Formula; Symmetry; Method; Thermal expansion along c at 300 K by a learned potential [10⁻⁶/K]
Zn₃CrN₄; Pmn2₁; PET-OMAD, quasi-harmonic to first order, on a structure that the potential relaxed and DFT didn't; 4.8